Calculated properties

At the r2SCAN level, orthorhombic Y$_7$AlS$_5$ (space group Cmcm) shows an electron population outside the atomic regions per formula unit of 0.17.
At the r2SCAN level, cubic Y$_3$Mg$_3$C (space group Fd$\bar{3}$m) shows an electron population outside the atomic regions per formula unit of 0.03.
At the r2SCAN+rVV10 level, monoclinic Er$_2$OBr$_3$ (space group C2/m) shows an electron population outside the atomic regions per formula unit of 0.14.
At the r2SCAN level, Ba3Sr3Zn4 (space group Amm2) shows an electron population outside the atomic regions per formula unit of 0.37.